{"compound": "RuAsSe", "space_group": "P21/c", "method": "GGA-PBEsol", "unit cell volume (Z = 4) [Å³]": 207.8, "volume per atom [Å³]": 17.31}
{"compound": "intermetallic ReNi4Pd2Zn", "space_group": "P-4m2", "method": "MACE-MPA-0 (machine-learned potential)", "unit cell volume [Å³]": 103.0, "number of atoms in the cell": 8}
{"compound": "YF3 (yttrium fluoride)", "space_group": "P-3c1", "method": "HSE", "volume of the unit cell (Z = 6) [Å³]": 277.2, "volume per atom [Å³]": 11.55}
{"compound": "wurtzite SiGe", "space_group": "P63mc", "method": "GGA-PBEsol", "volume of the unit cell [Å³]": 85.68, "number of formula units Z": 2}
{"compound": "intermetallic Mn2PtAl", "space_group": "Cmcm", "method": "r²SCAN", "cell volume (Z = 4) [Å³]": 229.9}
{"compound": "intermetallic LuPdGa", "space_group": "P-62m", "method": "r²SCAN", "unit cell volume (Z = 3) [Å³]": 167.6}
{"compound": "intermetallic ZrTiV3Pt", "space_group": "R3m", "method": "GGA-PBEsol", "unit cell volume (hexagonal axes) [Å³]": 277.8, "number of formula units Z": 3, "volume per atom [Å³]": 15.43}
{"compound": "AlPbP (aluminum lead phosphide)", "space_group": "P3m1", "method": "PET-MAD-S 1.6 (machine-learned potential)", "unit-cell volume [Å³]": 154.3, "number of formula units Z": 2}
{"compound": "TlSbSeS", "space_group": "P-1", "method": "r2SCAN+rVV10", "unit cell volume [Å³]": 225.8, "number of atoms in the cell": 8, "volume per atom [Å³]": 28.22}
{"compound": "InHf6N3 (indium hafnium nitride)", "space_group": "P21/m", "method": "GGA-PBEsol", "cell volume [Å³]": 312.8, "number of atoms in the cell": 20}
{"compound": "Ag16Hg7Sn8WSe32", "space_group": "P1", "method": "r2SCAN+rVV10", "conventional cell volume (64 atoms) [Å³]": 1752, "volume per atom [Å³]": 27.38}
{"compound": "Mo3WO12", "space_group": "Cm", "method": "r2SCAN+rVV10", "volume of the conventional unit cell [Å³]": 392.8, "number of atoms in the cell": 32, "volume per atom [Å³]": 12.27}
{"compound": "ordered Sr0.25Ca0.75O", "space_group": "C2/m", "method": "rigid-ion Morse (force field)", "conventional cell volume (16 atoms) [Å³]": 230.3, "volume per atom [Å³]": 14.39}
{"compound": "MgC2 (magnesium acetylide)", "space_group": "C2/m", "method": "PET-OMAD-S (machine-learned potential)", "unit cell volume (12 atoms) [Å³]": 142.6, "volume per atom [Å³]": 11.88}
{"compound": "intermetallic Y2ZrIr3", "space_group": "P4/mmm", "method": "r²SCAN", "unit cell volume (6 atoms) [Å³]": 115.8}
{"compound": "Bi2Rb2S3F2", "space_group": "C2/m", "method": "r2SCAN+rVV10", "cell volume V (Z = 2) [Å³]": 445.3, "volume per atom [Å³]": 24.74}
{"compound": "D024 HfPd3", "space_group": "P63/mmc", "method": "MACE-MPA-0 (a learned potential that was trained on PBE), at its own relaxed structure and not DFT's", "unit-cell volume [Å³]": 258.9, "number of atoms in the cell": 16}
{"compound": "intermetallic LiRhAl2", "space_group": "Fm-3m", "method": "GGA-PBEsol", "unit cell volume [Å³]": 214.1, "number of atoms in the cell": 16}
{"compound": "FeLiGe2O6", "space_group": "C2/c", "method": "r2SCAN+U", "cell volume (Z = 4) [Å³]": 456.0}
{"compound": "Al2B5N4As3", "space_group": "Imm2", "method": "PET-OMAD-S (machine-learned potential)", "unit-cell volume [Å³]": 339.7, "number of formula units Z": 2}
{"compound": "BaRuV2O8 (barium ruthenium vanadium oxide)", "space_group": "P-3m1", "method": "r²SCAN", "conventional cell volume [Å³]": 187.8, "number of atoms in the cell": 12}
{"compound": "intermetallic Y5Sn3", "space_group": "P63/mcm", "method": "PET-OMat (a learned potential that was trained on PBE), at its own relaxed structure and not DFT's", "cell volume V (Z = 2) [Å³]": 457.4}
{"compound": "Sr3BaS4 (strontium barium sulfide)", "space_group": "Cmmm", "method": "GGA-PBEsol", "volume of the conventional unit cell [Å³]": 447.0, "number of formula units Z": 2}
{"compound": "CuPt-ordered Ga2PAs", "space_group": "R3m", "method": "revPBE", "unit cell volume (hexagonal axes) [Å³]": 276.3, "number of formula units Z": 3}